Within r2SCAN+rVV10, the (1 1 0) surface plane of Y₅AgTe₄ [I4/m] (Te-terminated, with Y beneath) is found to have a tensile surface stress averaged over directions of 0.8 N/m.

An oxygen-on-fluorine substitution (OF) in RbScHgF₆ [P312] (2.78% O doping) was studied in hybrid DFT (HSE06) (remark: doubtful: the result may have an error that comes from the set-up or the analysis), where its mean distance from the doped site to its nearest neighbour equals 2.101 Å.

ZrTiN2 [R-3m] was studied in DFT (r2SCAN), where its resistivity at 300 K (a) equals 20 μΩ cm and its resistivity at 300 K (c) equals 19 μΩ cm.

Within DFT (r2SCAN), GaAl₂N₂Sb [I4̄m2] (lattice parameters set to GaAl₂N₂As values) is found to have a density of states within about 0.2 eV of the Fermi level of 0.226 states/eV per atom, a Drude plasma energy (mean over directions) of 4.144 eV, a Drude plasma energy (in the basal plane) of 4.969 eV, a Drude plasma energy (along c) of 1.454 eV, a resistivity times mean free path, ρλ (mean over directions) of 21.40 10⁻¹⁶ Ω m² and a resistivity times mean free path, ρλ (in the basal plane) of 15.53 10⁻¹⁶ Ω m².

Electron self-trapping in SiS₂ [P2₁/c] was studied in r2SCAN+rVV10, where its trapping energy equals 0.02 eV, its level below conduction band equals 1.08 eV and its distortion energy equals 1.06 eV.

Within DFT (r2SCAN), CdInPSe [R3m] ([0001] axis strained uniaxially by -4.5%) is found to have a calculated band gap of 0.78 eV.

Pd₅GaAs [P4/mmm] was studied in DFT (r2SCAN), where its quadrupole coupling size (As) equals 1.86 MHz and its highest NQR line (As) equals 0.930 MHz.

Ca₂Au₄Zn₃ [Cmce] was studied in DFT (r2SCAN), where its electrons per atom (filled shells, Au 5d) equals 9.8, its band centre from the Fermi level (filled shells, Au 5d) equals -4.89 eV, its electrons per atom (filled shells, Zn 3d) equals 10 and its band centre from the Fermi level (filled shells, Zn 3d) equals -7.60 eV.